We ran PET-OMat-S (machine-learned potential) on CoNi₃Cu₂ in P3̄m1 and found that its polycrystalline shear modulus in the Voigt-Reuss-Hill approximation is 77.60 GPa, its E_Hill is 203.2 GPa, its stiffness matrix element C11 is 311.8 GPa, its stiffness matrix element C12 is 124.6 GPa, its stiffness matrix element C13 is 100.9 GPa and its stiffness matrix element C33 is 320.6 GPa.
We ran SevenNet-0 (machine-learned potential) on Pd₄CoNiIn₆ in I4/mmm and found that its polycrystalline shear modulus in the Voigt-Reuss-Hill approximation is 15.22 GPa, its E_Hill is 43.87 GPa, its stiffness matrix element C11 is 146.4 GPa, its stiffness matrix element C12 is 97.79 GPa, its stiffness matrix element C13 is 126.4 GPa and its stiffness matrix element C33 is 152.4 GPa.
We ran MACE-MPA-0 (machine-learned potential) on Sn3FeNi12 in P4/mmm and found that its polycrystalline shear modulus in the Voigt-Reuss-Hill approximation is 82.70 GPa, its E_Hill is 214.7 GPa, its stiffness matrix element C11 is 257.5 GPa, its stiffness matrix element C12 is 134.6 GPa, its stiffness matrix element C13 is 142.9 GPa and its stiffness matrix element C33 is 240.6 GPa.
When CuRu2PtZn in C2/c is calculated with PET-OMAD-S (machine-learned potential), the polycrystalline shear modulus in the Voigt-Reuss-Hill approximation is 86.16 GPa, the E_Hill is 229.2 GPa, the maximum phonon frequency at Γ (simulation cell) is 252.9 1/cm, the mixing energy relative to Cu₃PtZn and Ru₃PtZn in the C2/c structure is 105.1 meV per atom, the ν_H is 0.330 and the v_L (polycrystal) is 5.092 km/s.